DFT results

compound & symmetry & theory & result \\
\hline
Zr₃Cu₂Zn₃ & P-62m & r2SCAN meta-GGA & bare intraband plasma frequency ħω_p 3.10 eV; minimum unscreened plasma energy over polarizations 2.00 eV; first (lowest) plasmon energy 14.74 eV; plasmonic quality factor −ε_1/ε_2 at 633 nm 0.20; solar absorptance of an opaque sample 41 %; daylight transmission at 10 nm thickness 23 % \\
YNiZn2 & Cmcm & r2SCAN meta-GGA & bare intraband plasma frequency ħω_p 5.53 eV; minimum unscreened plasma energy over polarizations 3.86 eV; first (lowest) plasmon energy 13.37 eV; plasmonic quality factor −ε_1/ε_2 at 633 nm 0.68; solar absorptance of an opaque sample 31 %; daylight transmission at 10 nm thickness 33 % \\
Ni₅ZnGa₄ & P4/mmm & r2SCAN meta-GGA & bare intraband plasma frequency ħω_p 6.65 eV; minimum unscreened plasma energy over polarizations 6.23 eV; first (lowest) plasmon energy 15.53 eV; plasmonic quality factor −ε_1/ε_2 at 633 nm 0.17; solar absorptance of an opaque sample 38 %; daylight transmission at 10 nm thickness 40 % \\
Y6P2TeS3 & C2/m & r2SCAN meta-GGA & bare intraband plasma frequency ħω_p 3.34 eV; minimum unscreened plasma energy over polarizations 2.56 eV; first (lowest) plasmon energy 2.10 eV; transparency window width above the plasmon energy 0.00 eV; plasmonic quality factor −ε_1/ε_2 at 633 nm 0.33; solar absorptance of an opaque sample 48 % \\
ScHfCuGa & F-43m & r2SCAN meta-GGA & bare intraband plasma frequency ħω_p 3.13 eV; first (lowest) plasmon energy 14.64 eV; solar absorptance of an opaque sample 47 %; daylight transmission at 10 nm thickness 28 %; avg. Im ε_inter for λ from 800 to 2500 nm 32 \\
Ta₂VAu₂ & I4/mmm & r2SCAN meta-GGA & bare intraband plasma frequency ħω_p 3.97 eV; minimum unscreened plasma energy over polarizations 3.13 eV; first (lowest) plasmon energy 12.77 eV; solar absorptance of an opaque sample 46 %; daylight transmission at 10 nm thickness 19 %; spectral extent of optical hyperbolicity 0.00 eV \\
NbRuPt & Cmcm & r2SCAN meta-GGA & bare intraband plasma frequency ħω_p 4.87 eV; minimum unscreened plasma energy over polarizations 3.93 eV; first (lowest) plasmon energy 13.03 eV; solar absorptance of an opaque sample 36 %; daylight transmission at 10 nm thickness 13 %; spectral extent of optical hyperbolicity 0.00 eV \\
Pd3Te & Fm-3m & r2SCAN meta-GGA & bare intraband plasma frequency ħω_p 5.88 eV; first (lowest) plasmon energy 16.50 eV; plasmonic quality factor −ε_1/ε_2 at 633 nm 0.00; solar absorptance of an opaque sample 39 %; daylight transmission at 10 nm thickness 25 %; avg. Im ε_inter for λ from 800 to 2500 nm 24 \\